Computed values

## CaCd2P2 (P-3m1, trigonal), +2.4% biaxial strain in the (0001) plane
PBEsol results
strain normal to the (0001) plane: -1.640 %

## wurtzite indium mononitride (P63mc, hexagonal), -0.8% biaxial strain in the (0001) plane
PBEsol results
strain normal to the (0001) plane: 0.635 %

## ordered Hf0.5Zr0.5N (R-3m, rhombohedral), -1.5% biaxial strain in the (0001) plane
PBEsol results
strain normal to the (0001) plane: 1.317 %

## RbYS2 (R-3m, rhombohedral), -0.8% biaxial strain in the (0001) plane
PBEsol results
strain normal to the (0001) plane: 0.501 %

## CaCN2 (R-3m), +1.6% biaxial strain in the (0001) plane
r2SCAN results
strain normal to the (0001) plane: -0.831 %

## Ni2Ga3 (P-3m1), +1% biaxial strain in the (0001) plane
PBEsol results
strain normal to the (0001) plane: -0.513 %

## ZnSnN2 (R3m), -1% biaxial strain in the (0001) plane
r2SCAN results
strain normal to the (0001) plane: 0.624 %

## wurtzite GaN (P63mc), -0.75% biaxial strain in the (0001) plane
PBEsol results
remark: doubtful
strain normal to the (0001) plane: 0.381 %

## wurtzite cadmium(II) sulfide, +2.4% biaxial strain in the (0001) plane
PBEsol results
strain normal to the (0001) plane: -2.332 %

## hcp rhenium (P63/mmc, hexagonal), +2.4% biaxial strain in the (0001) plane
PBEsol results
strain normal to the (0001) plane: -1.657 %

## B4 zinc monoxide, -1.6% biaxial strain in the (0001) plane
PBEsol results
strain normal to the (0001) plane: 1.612 %

## hcp Y (P63/mmc), +1.5% biaxial strain in the (0001) plane
PBEsol results
strain normal to the (0001) plane: -0.855 %